Simulation summary

Tc2P3 (space group C2/m) | r2SCAN+SOC (remark: The undoped crystal's own electrons and holes change the coefficient by 10 μV/K or more up to 10²¹ per cm³ at 300 K, up to 10²¹ at 600 K and up to 10²¹ at 900 K, and the second set's often at heavier doping and lower temperature too. Those values hang on the overlap, and on giving electrons and holes the same relaxation time. r2SCAN can close a real gap. HSE06 gives these bands no gap) | Seebeck coefficient at zero doping and 300 K with 1/τ(E) ∝ DOS(E) 13 μV/K | Seebeck coefficient at zero doping and 600 K with 1/τ(E) ∝ DOS(E) 18 μV/K | Seebeck coefficient at zero doping and 900 K with 1/τ(E) ∝ DOS(E) 16 μV/K
BiIn$_{2}$Te$_{4}$ (bismuth indium telluride) (space group P4/nnc, #126) | HSE06+SOC | Seebeck coefficient at zero doping and 600 K with 1/τ(E) ∝ DOS(E) 962 μV/K | Seebeck coefficient at zero doping and 900 K with 1/τ(E) ∝ DOS(E) 630 μV/K
InGa4Sb5 (space group R3m) | HSE06+SOC | Seebeck coefficient at zero doping and 300 K with 1/τ(E) ∝ DOS(E) -407 μV/K | Seebeck coefficient at zero doping and 600 K with 1/τ(E) ∝ DOS(E) -207 μV/K | Seebeck coefficient at zero doping and 900 K with 1/τ(E) ∝ DOS(E) -148 μV/K
LiSr$_{2}$NH$_{2}$ (space group Pnma, #62) | r2SCAN+SOC (remark: The holes are so heavy that they may hop rather than move in bands, which the calculation assumes) | Seebeck coefficient at zero doping and 900 K with 1/τ(E) ∝ DOS(E) -997 μV/K
Cu$_{2}$CdSiSeS$_{3}$ (space group Cm, #8) | r2SCAN+SOC (remark: The undoped crystal's own electrons and holes change the coefficient by 10 μV/K or more up to 10¹⁸ per cm³ at 900 K, and the second set's often at heavier doping and lower temperature too. Those values hang on the gap, and on giving electrons and holes the same relaxation time. r2SCAN usually makes a gap too narrow. HSE06 gives these bands a gap of 2.08 eV) | Seebeck coefficient at zero doping and 900 K with 1/τ(E) ∝ DOS(E) -654 μV/K
Sr$_{2}$ZnPN (space group P2$_{1}$/m, #11) | r2SCAN+SOC | Seebeck coefficient at zero doping and 600 K with 1/τ(E) ∝ DOS(E) 855 μV/K | Seebeck coefficient at zero doping and 900 K with 1/τ(E) ∝ DOS(E) 586 μV/K
KNdTe2 (space group R-3m) | hybrid DFT (HSE06) | Seebeck coefficient at zero doping and 900 K with 1/τ(E) ∝ DOS(E) -57 μV/K
CrN2 (space group P-6m2) | HSE06+SOC | Seebeck coefficient at zero doping and 300 K with 1/τ(E) ∝ DOS(E) 585 μV/K | Seebeck coefficient at zero doping and 600 K with 1/τ(E) ∝ DOS(E) 300 μV/K | Seebeck coefficient at zero doping and 900 K with 1/τ(E) ∝ DOS(E) 204 μV/K
BaAsF (space group Cmcm, #63) | HSE06+SOC | Seebeck coefficient at zero doping and 300 K with 1/τ(E) ∝ DOS(E) -8 μV/K | Seebeck coefficient at zero doping and 600 K with 1/τ(E) ∝ DOS(E) -15 μV/K | Seebeck coefficient at zero doping and 900 K with 1/τ(E) ∝ DOS(E) -20 μV/K
BaLaCuTeS$_{2}$ (space group Cmcm, #63) | r2SCAN+SOC (remark: The undoped crystal's own electrons and holes change the coefficient by 10 μV/K or more up to 10¹⁸ per cm³ at 900 K, and the second set's often at heavier doping and lower temperature too. Those values hang on the gap, and on giving electrons and holes the same relaxation time. r2SCAN usually makes a gap too narrow. HSE06 gives these bands a gap of 1.60 eV) | Seebeck coefficient at zero doping and 600 K with 1/τ(E) ∝ DOS(E) -518 μV/K | Seebeck coefficient at zero doping and 900 K with 1/τ(E) ∝ DOS(E) -404 μV/K
YCu$_{2}$ScTe$_{4}$ (yttrium copper scandium telluride) (space group P2/m, #10) | HSE06+SOC | Seebeck coefficient at zero doping and 300 K with 1/τ(E) ∝ DOS(E) 253 μV/K | Seebeck coefficient at zero doping and 600 K with 1/τ(E) ∝ DOS(E) 111 μV/K | Seebeck coefficient at zero doping and 900 K with 1/τ(E) ∝ DOS(E) 92 μV/K
sulvanite copper niobium sulfide | r2SCAN+SOC | Seebeck coefficient at zero doping and 900 K with 1/τ(E) ∝ DOS(E) 190 μV/K